perovskite KNiF3 (Pm-3m) | r²SCAN+U | atomic volume 12.9 A^3/atom